Calculated properties

Task: estimate the DFT-r2SCAN result for RhPdZn2 (P4/mmm).
Answer: formation energy -0.56 eV per atom

When Ge2Sb2Te5 (layered tetradymite-like, P-3m1) is measured, the formation enthalpy is -96.16 kJ/mol (298 K, silver-saturated, extrapolated from 455-505 K, EMF of galvanic cells).
Q: What does r²SCAN+D4 give for Ge₂Sb₂Te₅ (#156)?
A: The formation energy is -0.08 eV per atom.

Q: What does r²SCAN+rVV10 give for K₂PdP₂ (#63)?
A: The formation energy is -0.62 eV per atom.

Q: What does r²SCAN+rVV10 give for Ag3PtBr2Cl6 (C2/m)?
A: The formation energy is -0.59 eV per atom.